Computed values

Formula	Symmetry	Functional	Result
Ca2 Cs2 Np1 O6	C2/m	r2SCAN+U	hull distance 52 meV per atom; crystal density 5.22 g/cc
Ba1 O10	P4/mmm	r2SCAN+rVV10	hull distance 189 meV per atom; cohesive energy per atom 3.24 eV atom⁻¹; crystal density 2.55 g/cc
K2ReOCl5 (potassium oxopentachlororhenate(V))	Pnma	r2SCAN+rVV10	hull distance 28 meV per atom; cohesive energy per atom 3.82 eV atom⁻¹; crystal density 3.55 g/cc; ΔE_f with SOC -1.675 eV atom⁻¹
Ba1 S6 Sn3	P2_1/m	r2SCAN+rVV10	hull distance 64 meV per atom; cohesive energy per atom 3.99 eV atom⁻¹; crystal density 4.66 g/cc; ΔE_f with SOC -0.878 eV atom⁻¹
Cu1 O12 Pu3 Rb2	P-1	r²SCAN	hull distance 71 meV per atom; cohesive energy per atom 4.95 eV atom⁻¹; crystal density 6.26 g/cc; ΔE_f with SOC -2.308 eV atom⁻¹
Al2 Ba1 O6 Te1	C2/c	r²SCAN	hull distance 96 meV per atom; cohesive energy per atom 5.46 eV atom⁻¹; crystal density 4.61 g/cc; ΔE_f with SOC -2.605 eV atom⁻¹
Fe1 O12 V5	P1	r2SCAN+U	hull distance 48 meV per atom; crystal density 3.43 g/cc
Br4 O1 Pa1 Rb1	C2/m	r2SCAN+rVV10	hull distance 0.0 meV per atom; cohesive energy per atom 4.58 eV atom⁻¹; crystal density 4.98 g/cc; ΔE_f with SOC -2.236 eV atom⁻¹
K2Co(C2O4)2·6H2O	P21/c	r2SCAN+U+rVV10	hull distance 39 meV per atom; crystal density 2.13 g/cc
Al1 In3 Na4 S8	R-3m	r²SCAN	hull distance 26 meV per atom; cohesive energy per atom 3.58 eV atom⁻¹; crystal density 3.69 g/cc
Gd1 Ni1 O3 Rb1	Cmcm	r2SCAN+U	hull distance 146 meV per atom; crystal density 5.56 g/cc
As1 Br6 Cu2 Tl1	R-3	r2SCAN+rVV10	hull distance 86 meV per atom; cohesive energy per atom 2.70 eV atom⁻¹; crystal density 4.93 g/cc; ΔE_f with SOC -0.427 eV atom⁻¹
FeTaO4 (iron(III) tantalate)	Pnc2	r2SCAN+U	hull distance 13 meV per atom; crystal density 7.61 g/cc; ΔE_f with SOC -2.576 eV atom⁻¹
NaCeAgSe3	P21/m	r2SCAN+rVV10	hull distance 45 meV per atom; cohesive energy per atom 4.09 eV atom⁻¹; crystal density 5.51 g/cc
Cl3 Cu1 F1 Tl2	Cmmm	r²SCAN	hull distance 7 meV per atom; cohesive energy per atom 3.07 eV atom⁻¹; crystal density 6.15 g/cc; ΔE_f with SOC -1.181 eV atom⁻¹
Br8 Co2 Cs1 Pu1	R-3	r2SCAN+U+rVV10	hull distance 62 meV per atom; crystal density 4.82 g/cc; ΔE_f with SOC -1.278 eV atom⁻¹